## α-KGdW2O8
derived from displacements and Berry phases for the dielectric response (r2SCAN+U) results
average frequency ω_avg of the polar lattice vibrations: 175 cm-1